AlN in #136 by PET-OMAD-S (machine-learned potential) => minimum optical phonon frequency ω_min at the Γ point (imaginary modes negative) 137.5 cm^-1, mean linear expansion coefficient α at 300 K 3.193 ×10⁻⁶ K⁻¹, average Grüneisen parameter at 300 K 0.733, Cp(300 K) 31.04 J/(mol K), standard entropy at 298.15 K 21.66 J/(mol K); vs measured: AlN (P63mc): linear thermal expansion coefficient 4.4 10⁻⁶/K (ceramic, approximate), heat capacity 30 J/(mol K) (298 K), standard entropy 4.8 cal/(mol K) (298.15 K)